First-principles data

Compound, Space group, Theory, Energy of formation [eV per atom]
NaPuSiS4, P-1, r2SCAN, -1.47